Computed values

Hg2 Mg1 Se3 (space group Cm) | GGA-PBEsol | unit cell volume (24 atoms) 670.4 Å³ | volume per atom 27.93 Å³
Al4 Ta1 Ti1 (space group Amm2) | r²SCAN | unit cell volume 189.3 Å³ | number of formula units Z 2
zirconium(IV) chloride (space group P2/c) | MACE-MPA-0+D3(BJ) (machine-learned potential) | unit cell volume (10 atoms) 284.3 Å³ | volume per atom 28.43 Å³
Ti$_{2}$ZnN MAX phase | LDA | unit cell volume (8 atoms) 99.64 Å³ | volume per atom 12.46 Å³
Ca1 O6 Sr1 Ti2 (space group I$\bar{4}$2m) | rigid-ion Morse (force field) | unit cell volume 234.1 Å³ | number of formula units Z 2 | volume per atom 11.70 Å³
Ge3 Lu3 Ni2 (space group Cmcm) | r²SCAN | unit cell volume 568.6 Å³ | number of atoms in the cell 32
S1 Se7 Sn4 (space group R3m) | PET-OMAD-S (machine-learned potential) | unit cell volume (hexagonal axes) 922.2 Å³ | number of formula units Z 3
Sr2HfZrO6 (space group Pmna) | MACE-MPA-0+D3(BJ) (machine-learned potential) | unit cell volume (20 atoms) 278.7 Å³
Ag3 P7 Sn1 (space group P2$_{1}$/m) | GGA-PBEsol | unit cell volume (Z = 2) 428.0 Å³
B2 Nd3 Ni13 (space group P6/mmm) | optB86b-vdW | unit cell volume 234.9 Å³ | number of atoms in the cell 18
As2 S6 Ti1 (space group R3) | LDA | unit cell volume (hexagonal axes) 604.5 Å³ | number of atoms in the cell 27
Ge2 Hf2 Mo1 Ta1 (space group Pmc2$_{1}$) | GGA-PBEsol | unit cell volume (Z = 2) 206.4 Å³
Cu4AuPO4 (space group I-4) | r2SCAN+rVV10 | unit cell volume 262.0 Å³ | number of atoms in the cell 20
Pt1 S3 Se3 Sn2 (space group P3m1) | HSE06+D3(BJ) | unit cell volume 193.1 Å³ | number of atoms in the cell 9
Cu1 La6 Se5 (space group C2/m) | r2SCAN+D4 | unit cell volume (Z = 2) 678.3 Å³
monoclinic gallia | LDA | unit cell volume (20 atoms) 207.8 Å³ | volume per atom 10.39 Å³
Al1 Au2 Ti2 Tl1 (space group P$\bar{4}$m2) | HSEsol+SOC | unit cell volume (Z = 1) 115.0 Å³ | volume per atom 19.17 Å³
NaCl-type indium(III) arsenide | PET-MAD-S 1.6 (machine-learned potential) | unit cell volume 183.8 Å³ | number of atoms in the cell 8
C2Ge7Si3 (space group P3m1) | HISS | unit cell volume (12 atoms) 215.2 Å³ | volume per atom 17.93 Å³
Cu6 Ni1 Zn1 (space group P4/mmm) | GGA-PBEsol | unit cell volume (Z = 1) 91.09 Å³
In3 Li1 (space group P6$_{3}$/mmc) | GGA-PBE | unit cell volume (8 atoms) 193.5 Å³ | volume per atom 24.19 Å³
TiNbCSi (space group R3m) | GGA-PBEsol | unit cell volume (hexagonal axes, 12 atoms) 159.7 Å³
cubic germanium monotelluride | PBEsol0 | unit cell volume 204.9 Å³ | number of formula units Z 4
antiperovskite Sr$_{3}$SnO | GGA-PBEsol | unit cell volume (5 atoms) 132.0 Å³
Li1 O2 V1 (space group R$\bar{3}$m) | GGA-PBEsol | unit cell volume (hexagonal axes, 12 atoms) 98.50 Å³
beryllium diphosphide (space group Pna2$_{1}$) | HSEsol | unit cell volume 192.4 Å³ | number of atoms in the cell 12
Br1 Cd1 I1 (space group P3m1) | PBE+D3 | unit cell volume (Z = 1) 98.82 Å³
Br1 C5 F2 I2 N1 (space group P2$_{1}$/c) | LDA | unit cell volume 806.1 Å³ | number of atoms in the cell 44 | volume per atom 18.32 Å³
PbSi3C2Ge2 (space group P3m1) | GGA-PBEsol | unit cell volume 139.4 Å³ | number of atoms in the cell 8 | volume per atom 17.43 Å³
scandium(III) oxide (space group Pbcn) | GGA-PBE | unit cell volume (20 atoms) 230.2 Å³
wurtzite indium(III) antimonide (space group P6$_{3}$mc) | r²SCAN | unit cell volume 140.9 Å³ | number of formula units Z 2 | volume per atom 35.23 Å³
titanium monoxide (space group P$\bar{6}$m2) | GGA-PBEsol | unit cell volume (2 atoms) 18.82 Å³ | volume per atom 9.410 Å³